DFT results

Ca3Al2As4 [C2/c]
functional: HSE06 with spin-orbit coupling where it matters, averaged at 300 K, over all directions
avg. mh* at the HSE06 level: 0.32 m₀

MgCdZn2Te4 [#121], carriers: both
functional: HSE06 with spin-orbit coupling where it matters, averaged at 300 K, over all directions
avg. mh* at the HSE06 level: 0.59 m₀